DFT results

With AM05, we obtain for cubic ReO3 [No. 221] ((111) in-plane biaxial strain of -3%, no out-of-plane cell relaxation) a ⟨vF⟩ of 9.432 10⁵ m/s, an E(ε) − E(0) of 45.16 meV atom⁻¹ and a mean biaxial stress (tension positive) of -19.27 GPa. Calculations on RuIr [No. 187] (fixed LiIr cell) with GGA-PBEsol (remark: doubtful) yield a ⟨vF⟩ of 5.869 10⁵ m/s. With r²SCAN, we obtain for L12 Ag3In a ⟨vF⟩ of 12.67 10⁵ m/s, a direction-averaged Drude plasma frequency of 8.577 eV and a ρ × λ (directional average) of 9.121 10⁻¹⁶ Ω m². With GGA-PBEsol, we obtain for Ag2In [R-3m] a ⟨vF⟩ of 11.49 10⁵ m/s, a direction-averaged Drude plasma frequency of 8.601 eV, an unscreened plasma energy in the basal plane of 8.768 eV, an unscreened plasma frequency along c of 8.255 eV, a ρ × λ (directional average) of 8.670 10⁻¹⁶ Ω m² and a basal-plane ρλ of 8.132 10⁻¹⁶ Ω m². Calculations on L12 LuAl3 with GGA-PBE (remark: doubtful) yield a ⟨vF⟩ of 7.528 10⁵ m/s. Calculations on TaNbMo [No. 156] with GGA-PBE (remark: doubtful) yield a ⟨vF⟩ of 4.932 10⁵ m/s. Calculations on AuCu3-type YIn3 [No. 221] with r²SCAN yield a ⟨vF⟩ of 6.782 10⁵ m/s, a shear modulus (VRH average) of 28.43 GPa, a Hill-averaged Young's modulus of 73.70 GPa, a single-crystal elastic constant C11 of 97.73 GPa, a single-crystal elastic constant C12 of 41.52 GPa and a single-crystal elastic constant C44 of 28.65 GPa. Calculations on hcp Ti (at p = 3 GPa) with AM05 (remark: doubtful) yield a ⟨vF⟩ of 2.657 10⁵ m/s.